First-principles data

r²SCAN+rVV10 run on amorphous Si32.5B4.9O43.2N19.4 (remark: a learned potential made the glass; the cells have voids) finished: longitudinal speed of sound = 7.06 km/s, transverse speed of sound = 4.10 km/s
BLYP run on rock-salt lanthanum nitride (Fm-3m, No. 225) finished: longitudinal speed of sound = 5.55 km/s, transverse speed of sound = 3.14 km/s, Debye temperature = 385 K; vs experimental value: Debye temperature 300 K (B1, calorimetric, computed per mole of metal atoms, not per mole of all atoms, low-temperature specific heat)
vdW-DF2 run on AlSb (aluminum antimonide) finished: longitudinal speed of sound = 4.48 km/s, transverse speed of sound = 2.67 km/s, Debye temperature = 275 K; vs experimental value: longitudinal speed of sound 4.91 km/s, transverse speed of sound 2.84 km/s, Debye temperature 292 K